First-principles data

3C-SiC (100) contacted by Cr₃Ge; DFT (r2SCAN); interface energy: 2.49 J/m²
AlN (0001̄) contacted by Pt₂Ga₃; DFT (r2SCAN); interface energy: 1.76 J/m²
Cd₂SeTe (110) contacted by Ag; DFT (r2SCAN); interface energy: 0.66 J/m²
3C-SiC (110) contacted by TaIr; DFT (r2SCAN); interface energy: 1.92 J/m²
diamond (100) contacted by Au₂Bi; DFT (r2SCAN); interface energy: 4.73 J/m²